Crystal; Symmetry; Theory; Remark; Result
Zn4Se3S; P-43m; DFT-HSE06; -; "Young's modulus of elasticity 78.9 GPa; shear modulus μ 30 GPa; volumetric elastic modulus 65 GPa"
amorphous C48Si27H15N10 at 2.221 g/cm³; -; r²SCAN+rVV10; a learned potential made the glass; "Young's modulus of elasticity 154.324 GPa; mean coordination number 3.460; average bond length 1.749 Å; formation energy per atom 0.125 eV/atom; pressure -2.242 GPa"
B0.78H0.22 glass (2.230 g/cc); -; r²SCAN+rVV10; a learned potential made the glass; "Young's modulus of elasticity 301.959 GPa; mean coordination number 6.174; average bond length 1.764 Å; formation energy per atom 0.149 eV/atom; pressure 13.042 GPa"
Si0.6H0.27N0.13 glass (1.966 g/cc); -; r²SCAN+rVV10; a learned potential made the glass; "Young's modulus of elasticity 72.2 GPa; mean coordination number 3.77; average bond length 2.197 Å; formation energy per atom -0.0549 eV/atom; pressure -1.6 GPa"
Ni2IrInB; P4/mmm; DFT-r2SCAN; -; "Young's modulus of elasticity 163 GPa; Poisson's ratio 0.36; crystallographic density Dx 11.4 g/cc; bulk modulus 195 GPa"
TlPO3; P-421c; DFT-r2SCAN; -; Young's modulus of elasticity 20 GPa
B58C7N35 glass (3.240 g/cc); -; r²SCAN+rVV10; a learned potential made the glass; "Young's modulus of elasticity 620.805 GPa; mean coordination number 4.164; average bond length 1.582 Å; formation energy per atom -0.475 eV/atom; pressure 26.075 GPa"
Si0.39C0.33H0.28 glass (1.916 g/cc); -; r²SCAN+rVV10; a learned potential made the glass; "Young's modulus of elasticity 102 GPa; average bond length 1.914 Å; formation energy per atom 0.0861 eV/atom; pressure -3.2 GPa"
Al4Mo6O15; R-3c; r²SCAN+U; -; Young's modulus of elasticity 257 GPa
Si0.44C0.31H0.25 glass (2.415 g/cc); -; r²SCAN+rVV10; a learned potential made the glass; "Young's modulus of elasticity 176 GPa; average bond length 1.958 Å; formation energy per atom 0.104 eV/atom; pressure -2.5 GPa"
Si0.27B0.36C0.13N0.24 glass (2.659 g/cc); -; r²SCAN+rVV10; a learned potential made the glass; "Young's modulus of elasticity 257.564 GPa; average bond length 1.781 Å; formation energy per atom -0.252 eV/atom; pressure -2.134 GPa"